{"compound": "NbS2Br2", "space_group": "P-1", "method": "r²SCAN+rVV10", "energy above hull [meV/atom]": 0.0, "cohesive energy [eV/atom]": 4.19, "density [g/cm³]": 4.30}
{"compound": "melt-quenched amorphous germanium-oxygen (33.3 at.% Ge and 66.7 at.% O)", "system": "holes trapped by the film itself, mean over sites", "method": "HSE06 hybrid DFT", "remark": "this method failed its lab check; a learned potential made the glass", "effective correlation energy U (charge +1) [eV]": -0.40}
{"compound": "MgNiGe (101)", "space_group": "Pnma", "system": "terminated by Mg2Ge over Ni", "method": "r2SCAN meta-GGA", "tensile surface stress averaged over directions [N/m]": 0.5}
{"compound": "AsOF", "space_group": "Cc", "method": "r²SCAN+rVV10", "volume [Å³ per atom]": 15.8}